| Compound | Space group | Case | Theory | Remark | Result |
|---|---|---|---|---|---|
| AlSeCl<sub>7</sub> | No. 1 | - | r2SCAN+rVV10 | - | bulk modulus 13 GPa |
| Ag(C<sub>2</sub>H<sub>6</sub>N<sub>2</sub>S)(CN) | No. 2 | - | r2SCAN+rVV10 shifted to the HSE06 gap | - | refractive index n (λ → ∞) 1.84; ion-clamped dielectric constant 3.37; refractive index at 589 nm 1.88; birefringence in the long-wavelength limit 0.295; birefringence at 589 nm 0.323; ν<sub>d</sub> 24 |
| trigonal PtSe₂Te₂V | P-3m1 | - | r2SCAN+rVV10 | - | D<sub>calc</sub> 7.808 g/cm³; ⟨d<sub>NN</sub>⟩ 2.615 Å; cell length a 3.734 Å; lattice parameter c 11.61 Å; average nearest-neighbor distance at the 6-coordinate V site 2.713 Å |
| bismuth disulfide (BiS<sub>2</sub>) | No. 4 | - | r2SCAN+rVV10 and r2SCAN | - | maximum longitudinal piezoelectric coefficient e<sub>33</sub>* 0.39 C m⁻²; maximum longitudinal piezoelectric strain constant 5.7 pC/N; maximum shear piezoelectric charge constant 7.0 pC/N; absolute value of the hydrostatic piezoelectric modulus d<sub>h</sub> 5.0 pC/N; max. longitudinal piezo voltage constant g 28.7 mV m/N; largest squared electromechanical coupling coefficient for thickness vibration 1.0 % |
| Pb<sub>3</sub>TiO<sub>6</sub> | No. 36 | - | r2SCAN + spin-orbit coupling | The undoped crystal's own electrons and holes change the coefficient by 10 μV/K or more up to 10¹⁸ per cm³ at 900 K, and the second set's often at heavier doping and lower temperature too. Those values hang on the gap, and on giving electrons and holes the same relaxation time. r2SCAN usually makes a gap too narrow. HSE06 gives these bands a gap of 1.93 eV | intrinsic a-axis conductivity normalised by the relaxation time τ at 900 K 0.0032 ×10¹⁸ per Ω m s; undoped electrical conductivity over relaxation time along the b axis at 900 K 0.00097 ×10¹⁸ per Ω m s; conductivity-to-relaxation-time ratio (undoped, c direction, 900 K) 0.0016 ×10¹⁸ per Ω m s |
| RbEr(SeO<sub>3</sub>)Cl<sub>2</sub> | No. 14 | - | DFT-r2SCAN | - | mean net atomic charge of Rb from Bader analysis 0.89 e; mean net atomic charge of Er from Bader analysis 2.24 e; mean net atomic charge of Se from Bader analysis 2.10 e; mean net atomic charge of Cl from Bader analysis -0.79 e; mean net atomic charge of O from Bader analysis -1.22 e |
| SbGaO<sub>2</sub>Se | No. 99 | -0.75% (001) biaxial strain | DFT-r2SCAN | - | calculated smallest valence-to-conduction band gap at the same k-point 2.168 eV |
| BaHf(PO4)2 | P-3m1 | F on O's site, site 2d at 1/3 2/3 0.06 | DFT-HSE06 | The perfect crystal gains by a distortion that a defect or a carrier set off in another calculation, so it is probably unstable at 0 K, and these numbers are for the undistorted form | trap level E<sub>t</sub> − E<sub>v</sub> (+/−) 4.59 eV; trap depth E<sub>c</sub> − E<sub>t</sub> (+/−) 1.67 eV |
| MgTl<sub>2</sub>SiTe<sub>4</sub> | No. 121 | - | DFT-r2SCAN | - | cell length a 8.603 Å; lattice parameter c 7.013 Å; D<sub>calc</sub> 6.216 g/cm³; ⟨d<sub>NN</sub>⟩ 2.818 Å; mean nearest-neighbour (NN) distance of tellurium for a coordination number of 2 2.679 Å |
| Ag<sub>2</sub>HgGeTe<sub>2</sub>Se<sub>2</sub> | No. 5 | n-type conduction | HSE06 + spin-orbit coupling | - | Seebeck coefficient S at T = 600 K and doping concentration 1e+18 cm⁻³ -292 μV K⁻¹; Seebeck coefficient S at T = 600 K and doping concentration 1e+19 cm⁻³ -134 μV K⁻¹; Seebeck coefficient S at T = 600 K and doping concentration 1e+20 cm⁻³ -94 μV K⁻¹ |
| Ag<sub>2</sub>Cr<sub>3</sub>TaS<sub>8</sub> | No. 166 | neutral silver on the sulfur site (next to 1 Ag, 2 Cr and 1 Ta), 28 atoms/cell | DFT-r2SCAN | - | mean density of states in a window of roughly ±0.4 eV centred on E<sub>F</sub> 0.149 states/eV per atom; spin polarisation in the vicinity of the Fermi level -53.53 %; M<sub>tot</sub> per cell 16.99 μ_B; maximum local spin moment 3.046 μ_B |
| Ca<sub>2</sub>MgGa<sub>3</sub> | No. 8 | - | DFT-r2SCAN | - | mean net atomic charge of Ca from Bader analysis 1.33 e; mean net atomic charge of Mg from Bader analysis 1.29 e; mean net atomic charge of Ga from Bader analysis -1.32 e |
| Li<sub>6</sub>Sr<sub>3</sub>Ta<sub>2</sub>O<sub>11</sub> | No. 51 | at T = 300 K | DFT-r2SCAN | - | median mean free path of heat-carrying phonons 21 nm; median heat-carrier speed 2.9 km/s; median phonon scattering time for heat-carrying modes 6.3 ps |
| Pt3Zn2Al | Cmmm | - | DFT-r2SCAN | - | CIE L* 77; CIELAB red-green coordinate a* 4; b* (CIELAB color) 8; chroma C* 9 |
| Sn<sub>2</sub>PSe | No. 166 | - | DFT-r2SCAN | - | electronic DOS at the Fermi energy 0.45 per eV per atom |
| α-quartz silicon dioxide | - | substitutional aluminum impurity at the silicon site | DFT-HSE06 | further charges may be stable | PL FWHM (300 K, electron capture, initial charge 0) 0.84 eV |
| full-Heusler Cu<sub>2</sub>MnSn | - | - | DFT-r2SCAN | - | unscreened Drude ħω_p 6.40 eV; energy of the lowest plasmon mode 13.71 eV; −Re(ε)/Im(ε) at a wavelength of 633 nm 0.03; solar absorptance α<sub>s</sub> (opaque) 40 %; luminous transmittance of a 10 nm thick film 21 %; average interband contribution to Im(ε) in the 800–2500 nm range 11 |
| RhAu<sub>3</sub>Zn<sub>4</sub> | No. 123 | - | DFT-r2SCAN | - | ε<sub>2</sub> at 0.5 eV excluding the intraband (Drude) term 89; ε<sub>2</sub> at 0.75 eV excluding the intraband (Drude) term 55; ε<sub>2</sub> at 1 eV excluding the intraband (Drude) term 41; ε<sub>2</sub> at 1.25 eV excluding the intraband (Drude) term 29; ε<sub>2</sub> at 1.5 eV excluding the intraband (Drude) term 20; ε<sub>2</sub> at 2 eV excluding the intraband (Drude) term 12 |
| CuMnScSe3 | P21/m | - | DFT-r2SCAN | - | calculated minimum direct energy gap 0.48 eV |
| Nb<sub>2</sub>WO<sub>7</sub>F | No. 65 | - | r2SCAN+U | - | net magnetic moment μ 0.00 μB per atom |
| K<sub>2</sub>Pr<sub>4</sub>O<sub>2</sub>Cl<sub>9</sub> | No. 11 | - | r2SCAN+rVV10 | 4f levels left out | formation energy relative to the convex hull 46 meV per atom; D<sub>calc</sub> 3.81 g/cm³; net magnetic moment excluding 4f moments 1 μB per formula unit |
| Sr<sub>3</sub>Pd<sub>2</sub>Al<sub>9</sub> | No. 71 | - | DFT-r2SCAN | - | 400–700 nm absorption cross section per volume of a sphere in water in the small-particle limit 17 μm²/μm³; 700–1350 nm absorption cross section per volume of a sphere in water in the small-particle limit 5.0 μm²/μm³ |
| YbSn | No. 123 | - | DFT-PBEsol | - | E<sub>form</sub> -0.69 eV per atom |
| Si(SeO<sub>3</sub>)<sub>2</sub> | No. 14 | at T = 300 K | DFT-r2SCAN | - | median velocity of phonons carrying heat along the worst-conducting direction 2.0 km/s; median lifetime of phonons carrying heat along the worst-conducting direction 22 ps |
| orthorhombic ordered In₀.₂Ga₀.₂Al₀.₆As | No. 44 | - | DFT-PBEsol | - | calculated smallest valence-to-conduction band gap at the same k-point 0.945 eV |
| PdPaI<sub>6</sub> | No. 12 | - | r2SCAN+rVV10 | - | net magnetic moment μ 0.00 μB per atom |
| rhombohedral potassium rubidium thallium chloride KRb₂TlCl₆ | R-3 | - | DFT-r2SCAN | - | min. optical phonon freq. at Γ (imag. as negative) 39.41 cm⁻¹; ⟨ε<sub>∞</sub>⟩ 2.653; direction-averaged n(0) 1.629; extraordinary minus ordinary refractive index 0.018 |
| K2PtSe2 | Immm | - | r2SCAN+rVV10 | - | modulus of elasticity in shear 19.2 GPa; Young's modulus E 48.9 GPa; Poisson's ratio 0.28; D<sub>calc</sub> 5.43 g/cm³; hydrostatic bulk modulus 34.1 GPa; elastic anisotropy index Aᵁ 1.3 |
| Cr3Si | Pm-3n | - | DFT-r2SCAN | - | local spin moment on Cr 1.01 μ_B |
| Sm<sub>3</sub>GaO<sub>6</sub> | No. 36 | - | DFT-r2SCAN | signs depend on the cell's orientation | electronic contribution to the electro-optic coefficient r33 0.54 pm/V; electronic contribution to the electro-optic coefficient r23 -0.28 pm/V; electronic contribution to the electro-optic coefficient r51 -0.35 pm/V; electronic contribution to the electro-optic coefficient r13 -0.36 pm/V; electronic contribution to the electro-optic coefficient r42 -0.27 pm/V |
| Cs<sub>2</sub>LaInBr<sub>6</sub> | No. 14 | - | r2SCAN+rVV10 | - | atomic volume 40.6 Å^3/atom |
| Hg<sub>2</sub>Cd<sub>2</sub>SeTe<sub>3</sub> | No. 156 | - | DFT-r2SCAN | - | atomic volume 34.0 Å^3/atom |